Calculated properties

Crystal & Space group & Functional & Result \\
\hline
Hf2AlNbN4 & I-4m2 & r²SCAN & unit cell volume (Z = 2) 172.1 Å³ \\
ZnRb$_3$B$_5$O$_{10}$ & P2$_1$/c & r²SCAN & unit cell volume (Z = 4) 1109 Å³; volume per atom 14.59 Å³ \\
SnYGe & P6$_3$/mmc & HSE & unit cell volume 149.0 Å³; number of atoms in the cell 6 \\
CrZnHgO$_4$ & P4$_3$22 & PBE+U & unit cell volume (Z = 4) 347.8 Å³ \\
bcc Sb & - & PET-OMAD-S (machine-learned potential) & unit cell volume (2 atoms) 51.88 Å³ \\
21R-SiC & - & r²SCAN & unit cell volume (hexagonal axes) 434.0 Å³; number of formula units Z 21; volume per atom 10.33 Å³ \\
ScCoIn2 & Fm-3m & r²SCAN & unit cell volume 298.7 Å³; number of formula units Z 4; volume per atom 18.67 Å³ \\
AuLi$_2$ & I4/mcm & PBE+D3(BJ) & unit cell volume (12 atoms) 199.8 Å³ \\